Calculations on LaMg6Ag2 (P4/mmm) with r2SCAN yield a principal component of the electric field gradient at the lanthanum site of 5.30 ×10²¹ V/m², a η of the EFG at La of 0.00, a magnitude of the La quadrupole coupling constant of 26.4 MHz, a La NQR frequency ν_NQR (highest line) of 5.66 MHz, a principal component of the electric field gradient at the silver site of -3.01 ×10²¹ V/m² and a η of the EFG at Ag of 0.00.
Calculations on Ca2PdCu3Ga4 (P-4m2) with r2SCAN yield a principal component of the electric field gradient at the calcium site of 0.64 ×10²¹ V/m², a η of the EFG at Ca of 0.03, a magnitude of the Ca quadrupole coupling constant of 0.631 MHz, a Ca NQR frequency ν_NQR (highest line) of 0.135 MHz, a principal component of the electric field gradient at the palladium site of 1.06 ×10²¹ V/m² and a η of the EFG at Pd of 0.00.
With r2SCAN, we obtain for Nb3RhN (Cmcm) a principal component of the electric field gradient at the rhodium site of 10.1 ×10²¹ V/m², a η of the EFG at Rh of 0.77, a principal component of the electric field gradient at the nitrogen site of 0.55 ×10²¹ V/m², a η of the EFG at N of 0.81, a magnitude of the N quadrupole coupling constant of 0.273 MHz and a N NQR frequency ν_NQR (highest line) of 0.260 MHz.
Calculations on WNi3 (Pmmn) with r2SCAN yield a principal component of the electric field gradient at the tungsten site of 5.87 ×10²¹ V/m² and a η of the EFG at W of 0.84.
With r2SCAN+rVV10, we obtain for AgBSe2 (C2/c) a principal component of the electric field gradient at the selenium site of -19.5 ×10²¹ V/m² and a η of the EFG at Se of 0.57.
With r2SCAN, we obtain for CaYCuTeS2 (Cmcm) a principal component of the electric field gradient at the calcium site of -1.61 ×10²¹ V/m², a η of the EFG at Ca of 0.16, a magnitude of the Ca quadrupole coupling constant of 1.59 MHz, a Ca NQR frequency ν_NQR (highest line) of 0.339 MHz, a principal component of the electric field gradient at the yttrium site of 4.61 ×10²¹ V/m² and a η of the EFG at Y of 0.41.
With r2SCAN, we obtain for SrMnOS (Cmc21) a principal component of the electric field gradient at the strontium site of 6.15 ×10²¹ V/m², a η of the EFG at Sr of 0.73, a magnitude of the Sr quadrupole coupling constant of 45.4 MHz, a Sr NQR frequency ν_NQR (highest line) of 7.22 MHz, a principal component of the electric field gradient at the manganese site of -6.95 ×10²¹ V/m² and a η of the EFG at Mn of 0.38.
With r2SCAN, we obtain for Zr6AlSn (P4/mmm) a principal component of the electric field gradient at the aluminum site of -0.38 ×10²¹ V/m², a η of the EFG at Al of 0.00, a magnitude of the Al quadrupole coupling constant of 1.36 MHz, an Al NQR frequency ν_NQR (highest line) of 0.409 MHz, a principal component of the electric field gradient at the tin site of -1.21 ×10²¹ V/m² and a η of the EFG at Sn of 0.00.
Calculations on SrCdIn2Cl6 (P4mm) with r2SCAN+rVV10 yield a principal component of the electric field gradient at the strontium site of -1.95 ×10²¹ V/m², a η of the EFG at Sr of 0.00, a magnitude of the Sr quadrupole coupling constant of 14.4 MHz, a Sr NQR frequency ν_NQR (highest line) of 2.40 MHz, a principal component of the electric field gradient at the cadmium site of -0.79 ×10²¹ V/m² and a η of the EFG at Cd of 0.00.
With r2SCAN, we obtain for Fe2AlB2 MAB phase a principal component of the electric field gradient at the boron site of -0.46 ×10²¹ V/m², a η of the EFG at B of 0.55, a magnitude of the B quadrupole coupling constant of 0.453 MHz and a B NQR frequency ν_NQR (highest line) of 0.237 MHz.
With r2SCAN, we obtain for Ba3Pt2In (P21/c) a principal component of the electric field gradient at the indium site of 16.6 ×10²¹ V/m², a η of the EFG at In of 0.34, a magnitude of the In quadrupole coupling constant of 309 MHz and an In NQR frequency ν_NQR (highest line) of 51.1 MHz.
With r2SCAN, we obtain for K7CaY2B15O30 (R32) a principal component of the electric field gradient at the calcium site of -3.81 ×10²¹ V/m², a η of the EFG at Ca of 0.00, a magnitude of the Ca quadrupole coupling constant of 3.75 MHz, a Ca NQR frequency ν_NQR (highest line) of 0.804 MHz, a principal component of the electric field gradient at the yttrium site of -3.06 ×10²¹ V/m² and a η of the EFG at Y of 0.00.
Calculations on Sr4Pd2Ga3 (C2/m) with r2SCAN yield a principal component of the electric field gradient at the palladium site of 7.06 ×10²¹ V/m², a η of the EFG at Pd of 0.37, a magnitude of the Pd quadrupole coupling constant of 113 MHz and a Pd NQR frequency ν_NQR (highest line) of 33.0 MHz.
Calculations on La2BiSb (R-3m) with r2SCAN+rVV10 yield a principal component of the electric field gradient at the lanthanum site of 0.01 ×10²¹ V/m², a principal component of the electric field gradient at the bismuth site of 0.42 ×10²¹ V/m², a η of the EFG at Bi of 0.00, a magnitude of the Bi quadrupole coupling constant of 4.31 MHz, a Bi NQR frequency ν_NQR (highest line) of 0.719 MHz and a principal component of the electric field gradient at the antimony site of -0.28 ×10²¹ V/m².
With r2SCAN+rVV10, we obtain for Cs2CuAuBr2Cl4 (I4/mmm) a principal component of the electric field gradient at the cesium site of 1.88 ×10²¹ V/m², a η of the EFG at Cs of 0.00, a magnitude of the Cs quadrupole coupling constant of 0.156 MHz, a Cs NQR frequency ν_NQR (highest line) of 0.033 MHz, a principal component of the electric field gradient at the copper site of -5.16 ×10²¹ V/m² and a η of the EFG at Cu of 0.00.
With r2SCAN, we obtain for LaCuAl (Pnma) a principal component of the electric field gradient at the lanthanum site of -12.9 ×10²¹ V/m², a η of the EFG at La of 0.68, a magnitude of the La quadrupole coupling constant of 64.3 MHz, a La NQR frequency ν_NQR (highest line) of 13.1 MHz, a principal component of the electric field gradient at the copper site of 0.99 ×10²¹ V/m² and a η of the EFG at Cu of 0.65.
With r2SCAN, we obtain for Sc4Sb2AsS (P2/m) a principal component of the electric field gradient at the arsenic site of 0.91 ×10²¹ V/m², a η of the EFG at As of 0.86, a magnitude of the As quadrupole coupling constant of 6.82 MHz, an As NQR frequency ν_NQR (highest line) of 3.81 MHz, a principal component of the electric field gradient at the sulfur site of -1.13 ×10²¹ V/m² and a η of the EFG at S of 0.91.
Calculations on Zr3Co8Al (P3m1) with r2SCAN yield a principal component of the electric field gradient at the aluminum site of -0.06 ×10²¹ V/m², a η of the EFG at Al of 0.00, a magnitude of the Al quadrupole coupling constant of 0.205 MHz and an Al NQR frequency ν_NQR (highest line) of 0.061 MHz.
With r2SCAN, we obtain for SnRuS (P21/c) a principal component of the electric field gradient at the tin site of 29.6 ×10²¹ V/m², a η of the EFG at Sn of 0.25, a principal component of the electric field gradient at the ruthenium site of 3.62 ×10²¹ V/m², a η of the EFG at Ru of 0.98, a magnitude of the Ru quadrupole coupling constant of 40.2 MHz and a Ru NQR frequency ν_NQR (highest line) of 10.7 MHz.
Calculations on BaAg2In2 (I4/mmm) with r2SCAN yield a principal component of the electric field gradient at the indium site of -5.89 ×10²¹ V/m², a η of the EFG at In of 0.00, a magnitude of the In quadrupole coupling constant of 110 MHz and an In NQR frequency ν_NQR (highest line) of 18.3 MHz.
Calculations on ScCo2 (P63/mmc) with r2SCAN yield a principal component of the electric field gradient at the scandium site of -0.30 ×10²¹ V/m², a η of the EFG at Sc of 0.00, a magnitude of the Sc quadrupole coupling constant of 1.58 MHz and a Sc NQR frequency ν_NQR (highest line) of 0.338 MHz.
With r2SCAN, we obtain for Li3Ce3HfS8 (R-3m) a principal component of the electric field gradient at the lithium site of 0.036 ×10²¹ V/m², a η of the EFG at Li of 0.62, a magnitude of the Li quadrupole coupling constant of 0.035 MHz, a Li NQR frequency ν_NQR (highest line) of 0.018 MHz, a principal component of the electric field gradient at the hafnium site of 0.049 ×10²¹ V/m² and a η of the EFG at Hf of 0.01.
Calculations on Ni4ZnSb (C2/m) with r2SCAN yield a principal component of the electric field gradient at the zinc site of 3.87 ×10²¹ V/m², a η of the EFG at Zn of 0.71, a magnitude of the Zn quadrupole coupling constant of 11.4 MHz, a Zn NQR frequency ν_NQR (highest line) of 3.17 MHz, a principal component of the electric field gradient at the antimony site of 8.12 ×10²¹ V/m² and a η of the EFG at Sb of 0.01.
Calculations on δ-CsSnI3 with r2SCAN+rVV10 yield a principal component of the electric field gradient at the cesium site of 3.78 ×10²¹ V/m², a η of the EFG at Cs of 0.60, a magnitude of the Cs quadrupole coupling constant of 0.314 MHz, a Cs NQR frequency ν_NQR (highest line) of 0.065 MHz, a principal component of the electric field gradient at the tin site of -4.88 ×10²¹ V/m² and a η of the EFG at Sn of 0.34.
Calculations on CaPtIn3 (Pnma) with r2SCAN yield a principal component of the electric field gradient at the calcium site of 2.00 ×10²¹ V/m², a η of the EFG at Ca of 0.43, a magnitude of the Ca quadrupole coupling constant of 1.97 MHz and a Ca NQR frequency ν_NQR (highest line) of 0.414 MHz.
Calculations on Y2TeSe (R3m) with r2SCAN+rVV10 yield a principal component of the electric field gradient at the tellurium site of 4.66 ×10²¹ V/m², a η of the EFG at Te of 0.00, a principal component of the electric field gradient at the selenium site of -2.04 ×10²¹ V/m² and a η of the EFG at Se of 0.00.
With r2SCAN+rVV10, we obtain for Rb3Ta2BS11 (Cc) a principal component of the electric field gradient at the boron site of 2.24 ×10²¹ V/m², a η of the EFG at B of 0.27, a magnitude of the B quadrupole coupling constant of 2.20 MHz and a B NQR frequency ν_NQR (highest line) of 1.11 MHz.
Calculations on LiTlMgF6 (P42nm) with r2SCAN yield a principal component of the electric field gradient at the magnesium site of 0.55 ×10²¹ V/m², a η of the EFG at Mg of 0.74, a magnitude of the Mg quadrupole coupling constant of 2.67 MHz and a Mg NQR frequency ν_NQR (highest line) of 0.737 MHz.
Calculations on monoclinic LaS2 with r2SCAN yield a principal component of the electric field gradient at the lanthanum site of -6.68 ×10²¹ V/m², a η of the EFG at La of 0.90, a magnitude of the La quadrupole coupling constant of 33.3 MHz and a La NQR frequency ν_NQR (highest line) of 6.51 MHz.
With r2SCAN, we obtain for AgIn6Ga2 (C2/m) a principal component of the electric field gradient at the silver site of -6.24 ×10²¹ V/m², a η of the EFG at Ag of 0.12, a principal component of the electric field gradient at the gallium site of -3.91 ×10²¹ V/m², a η of the EFG at Ga of 0.44, a magnitude of the Ga quadrupole coupling constant of 16.2 MHz and a Ga NQR frequency ν_NQR (highest line) of 8.33 MHz.
Calculations on Pd4B (C2/c) with r2SCAN yield a principal component of the electric field gradient at the boron site of 0.10 ×10²¹ V/m², a η of the EFG at B of 0.76, a magnitude of the B quadrupole coupling constant of 0.101 MHz and a B NQR frequency ν_NQR (highest line) of 0.055 MHz.
Calculations on Tl3SrCd2F9 (P-3m1) with r2SCAN yield a principal component of the electric field gradient at the strontium site of -8.44 ×10²¹ V/m², a η of the EFG at Sr of 0.00, a magnitude of the Sr quadrupole coupling constant of 62.3 MHz, a Sr NQR frequency ν_NQR (highest line) of 10.4 MHz, a principal component of the electric field gradient at the cadmium site of 2.58 ×10²¹ V/m² and a η of the EFG at Cd of 0.00.